formula & space group & case & theory & remark & result \\
\hline
KTl₃(SeO₃)₂ & C2/m, monoclinic & - & r2SCAN & - & CBM effective mass 0.78 m₀ \\
NiPd₆Al₂ & Fmmm, orthorhombic & - & r2SCAN & - & Pd–Al nearest-neighbor distance 2.52 Å; Ni–Pd nearest-neighbor distance 2.58 Å \\
Sc₁₂HfIn₃ & P4/mmm, tetragonal & - & r2SCAN & - & number of electrons outside the atoms per formula unit 0.57 \\
TiReMoS₃Se₃ & Cm, monoclinic & - & r2SCAN+rVV10 & - & density of states N(E) averaged over approximately E_F ± 0.4 eV 0.168 states/eV per atom \\
Ba₅Sb₂OS & P4/mmm, tetragonal & - & AM05 & - & K_0 38 GPa \\
YZrRu2 & P4/mmm & - & r2SCAN & - & Y 4d PDOS per atom integrated over occupied states 2.1; centroid of the occupied Y 4d PDOS (E_F = 0) -1.97 eV; Zr 4d PDOS per atom integrated over occupied states 2.9; centroid of the occupied Zr 4d PDOS (E_F = 0) -2.39 eV; Ru 4d PDOS per atom integrated over occupied states 7.4; centroid of the occupied Ru 4d PDOS (E_F = 0) -1.90 eV \\
Rh₂MnGe & P4/mmm, tetragonal & - & r2SCAN & - & Ge 4p PDOS per atom integrated over occupied states 2.8; centroid of the occupied Ge 4p PDOS (E_F = 0) -4.80 eV \\
Ba₂CaPd₃O₆ & Fmmm, orthorhombic & free carriers (electrons) & r2SCAN + spin-orbit coupling & - & maximum power factor divided by relaxation time at 300 K 19 ×10¹⁰ W/(m K² s); maximum power factor divided by relaxation time at 600 K 19 ×10¹⁰ W/(m K² s); maximum power factor divided by relaxation time at 900 K 17 ×10¹⁰ W/(m K² s) \\
TiSn₃SSe₇ & Pm, monoclinic & -2.4% (001) biaxial strain & HSE12s & - & calculated energy band gap 0.00 eV \\
K2PaMoO6 & I4/mmm & - & r2SCAN & - & spacing between the uppermost valence band and the next one of like spin 1.98 eV \\
YMn₃Ni₂ & Cmmm, orthorhombic & - & r2SCAN & - & interband ε_2 at 0.5 eV 75; interband ε_2 at 0.75 eV 49; interband ε_2 at 1 eV 40; interband ε_2 at 1.25 eV 31; interband ε_2 at 1.5 eV 27; interband ε_2 at 2 eV 20 \\
Li₂BaSiS₄ & I4̄2m, tetragonal & - & r2SCAN & - & m_h* (ab plane) 1.0 m₀; c-axis hole effective mass 1.2 m₀ \\
Ba₂ZnO₃ & Immm, orthorhombic & - & LDA & without LO-TO splitting & highest-frequency Γ mode without LO–TO splitting 466 cm^-1 \\
Zn₇Se₄S₂Te & Cm, monoclinic & - & r2SCAN & - & formation energy from the elements -0.83 eV atom⁻¹ \\
YCu₄Al₈ & I4/mmm, tetragonal & - & r2SCAN & - & bare conduction-electron plasma energy E_p 4.46 eV; lowest plasmon energy ħω_pl 16.19 eV; plasmonic quality factor −ε_1/ε_2 at 633 nm 0.08; solar absorptance of an opaque sample 33 %; visible light transmittance of a 10 nm film 12 %; spectral width of the hyperbolic regime 0.00 eV \\
F-43m ScPdSb(110) on R-3m RbLaSe2(10-14) & - & - & r2SCAN+rVV10 & - & interfacial work of separation 0.795 J/m^2; shortest distance across the interface 2.68 Å; interfacial dipole energy 1.03 eV \\
amorphous Ga₂O₃-In₂O₃-ZnO (32.3 mol% Ga₂O₃ and 25.2 mol% In₂O₃, balance ZnO) & - & - & r2SCAN+rVV10 & a learned potential made the glass; this method failed its lab check; its conductivities tend to be low & κ_AF(100 K) 0.445 W/(m K); κ_AF(150 K) 0.571 W/(m K); κ_AF(200 K) 0.655 W/(m K); κ_AF(250 K) 0.713 W/(m K); κ_AF(400 K) 0.801 W/(m K); κ_AF(500 K) 0.828 W/(m K) \\
ordered MgSnAs₁.₅P₀.₅ & C2, monoclinic & substitutional Cr on the Sn site, in the growth regime where the defect forms most readily & r2SCAN+rVV10 with HSE06 band edges & - & midgap formation energy 1.93 eV \\
Zn₃Ta₂O₈(221̄) slab & C2/c, monoclinic & - & r2SCAN & - & surface energy 0.93 J/m^2 \\
C₁₂H₉Cl₃INO & P1̄, triclinic & - & r2SCAN+rVV10 & - & principal EFG component V_zz at the O site 14.7 ×10²¹ V/m²; quadrupole asymmetry parameter for oxygen 0.61; O NQCC (absolute value) 9.09 MHz; highest ν_NQR(O) 2.56 MHz; principal EFG component V_zz at the N site -7.71 ×10²¹ V/m²; quadrupole asymmetry parameter for nitrogen 0.29 \\
Sr5CaSb4 & C2/m & - & r2SCAN+rVV10 & - & convex hull distance ΔE_hull 94 meV per atom; energy of cohesion 3.47 eV atom⁻¹; mass density 4.24 g/cm³; energy of formation including the spin-orbit interaction -1.160 eV atom⁻¹ \\
NiPt₁₂Cu₆ & R3̄, rhombohedral & - & r2SCAN & - & 3d-projected local density of states at the Fermi level per eV per nickel atom 1.91; 5d-projected local density of states at the Fermi level per eV per platinum atom 0.79; 3d-projected local density of states at the Fermi level per eV per copper atom 0.23 \\
Li4Ca18Ni5Pd9N9 & Pmmm & - & r2SCAN & - & formation energy from the elements -0.70 eV atom⁻¹ \\
Ba₂PdAu₆Si & R3̄m, rhombohedral & - & r2SCAN & - & elastic shear modulus 20.4 GPa; Young's modulus 56.3 GPa; Poisson's coefficient ν 0.38; mass density 11 g/cm³; inverse volume compressibility 79.0 GPa; universal anisotropy factor A_U 1.7 \\
Fr₂LiAmCl₆ & Fm3̄m, cubic & - & r2SCAN+rVV10 & - & Li–Cl nearest-neighbor distance 2.58 Å; Am–Cl nearest-neighbor distance 2.70 Å; Fr–Cl nearest-neighbor distance 3.74 Å \\
RbNa₈Ga₃P₆ & Pnma, orthorhombic & - & r2SCAN & - & occupied P 3p band centre relative to the VBM -1.65 eV \\
AgInGeS₄ & I4̄, tetragonal & at a temperature of 600 K & r2SCAN+rVV10 & - & lattice heat conductivity 0.88 W/(m K); lattice thermal conductivity κ_l in the absence of isotopic disorder 0.88 W/(m K); lattice thermal conductivity at a grain size of 100 nm 0.70 W/(m K); thermal diffusivity of the lattice 0.53 mm²/s; volumetric heat capacity at constant volume 1.67 MJ/(m³ K); mode-heat-capacity-weighted average anharmonic linewidth as a percentage of frequency 6.0 \\
YRuAl₄ & Pmma, orthorhombic & - & r2SCAN & - & interband ε_2 at 0.5 eV 21; interband ε_2 at 0.75 eV 18; interband ε_2 at 1 eV 17; interband ε_2 at 1.25 eV 21; interband ε_2 at 1.5 eV 30; interband ε_2 at 2 eV 24 \\
Al₂BiAs & I4̄2d, tetragonal & at a temperature of 300 K & r2SCAN+rVV10 & - & lattice contribution to the thermal conductivity parallel to a 20 W/(m K); phonon thermal conductivity along b 20 W/(m K); κ_ph ∥ c 17 W/(m K) \\
sodium cadmium sulfate (Na₂Cd(SO₄)₂) & C2/c, monoclinic & - & r2SCAN & - & elastic shear modulus 25.5 GPa; Young's modulus 65.0 GPa; Poisson's coefficient ν 0.27; mass density 3.60 g/cm³; inverse volume compressibility 45.6 GPa; universal anisotropy factor A_U 0.75 \\
Rb₅CuP₂ & R3̄m, rhombohedral & - & r2SCAN+rVV10 shifted to the HSE06 gap & - & refractive index n (λ → ∞) 2.38; high-frequency dielectric constant 5.68; refractive index n (λ = 589 nm) 2.84; static electronic birefringence 0.276; birefringence at 589 nm 0.542; direct absorption edge (α = 1 μm⁻¹) 2.23 eV \\
Pt₃Ni₂ & C2/m, monoclinic & - & HSE06 & - & density of states N(E) averaged over approximately E_F ± 0.2 eV 0.376 states/eV per atom; spin polarisation in the vicinity of the Fermi level -24.32 %; maximum local spin moment 1.358 μ_B \\